{"formula": "tin dioxide (110) [P4₂/mnm] with a germanium dioxide (100) [P4₂/mnm] overlayer", "xc": "r2SCAN+rVV10", "work of separation [J m-2]": 1.21, "shortest interfacial contact distance [Å]": 1.81, "interface dipole [eV]": 0.602}
{"formula": "Pm-3m LuMg(100) on Fm-3m ZrN(100)", "xc": "r2SCAN+rVV10", "work of separation [J m-2]": 2.17, "shortest interfacial contact distance [Å]": 2.39, "work function of the film minus that of the substrate [eV]": 1.08}
{"formula": "Ag(001) on CoSi2(110) (fluorite structure)", "xc": "r2SCAN+rVV10", "work of separation [J m-2]": 2.31, "adhesion energy W_ad (capped at twice the metal's surface energy) [J m-2]": 2.31, "contact angle (CA) [degrees]": 38, "separation between the metal and substrate slabs [Å]": 2.11}
{"formula": "calcium zirconate (100) [Pnma] with a diplatinum silicide (112) [I4/mmm] overlayer", "xc": "r2SCAN+rVV10", "remark": "this method failed a lab check: work of separation", "work of separation [J m-2]": 1.47}
{"formula": "C2/m As2Te3(001) on Pm-3m CsCl(110)", "xc": "r2SCAN+rVV10", "work of separation [J m-2]": 0.218, "shortest interfacial contact distance [Å]": 3.30, "interface dipole [eV]": 0.461}
{"formula": "thallium indium disulfide (0001) [P6₃/mmc] with a potassium (111) [Im3̄m] overlayer", "xc": "r2SCAN+rVV10", "remark": "this method failed a lab check: work of separation", "work of separation [J m-2]": 0.84}
{"formula": "titanium dioxide (100) [P4₂/mnm] with a barium disilicate (100) [Pnma] overlayer", "xc": "r2SCAN+rVV10", "work of separation [J m-2]": 0.290, "shortest interfacial contact distance [Å]": 2.75, "interface dipole [eV]": -0.690}
{"formula": "calcium chromate (100) [I4₁/amd] with a CaAgAs (0001) [P6̄2m] overlayer", "xc": "r2SCAN+rVV10", "work of separation [J m-2]": 1.10, "shortest interfacial contact distance [Å]": 2.24, "interface dipole [eV]": -2.52}
{"formula": "Pm-3m Sr3BiN(110) on Fd-3m Si(110)", "xc": "r2SCAN+rVV10", "work of separation [J m-2]": 1.18, "shortest interfacial contact distance [Å]": 2.63, "interface dipole [eV]": -2.92}
{"formula": "carbon (100) [Fd3̄m] with a gold(III) oxide (110) [Fdd2] overlayer", "xc": "r2SCAN+rVV10", "work of separation [J m-2]": 3.78, "shortest interfacial contact distance [Å]": 1.31, "interface dipole [eV]": 1.87}
{"formula": "V₂Se₉ (110) [C2/c] with a PdCoO₂ (011̄2) [R3̄m] overlayer", "xc": "r2SCAN+rVV10", "remark": "this method failed a lab check: work of separation", "work of separation [J m-2]": 0.95}
{"formula": "zinc oxide (112̄0) [P6₃mc] with an AlGaAs₂ (112) [P4̄m2] [zincblende (110)] overlayer", "xc": "r2SCAN+rVV10", "work of separation [J m-2]": 1.20, "shortest interfacial contact distance [Å]": 1.77, "interface dipole [eV]": 0.153}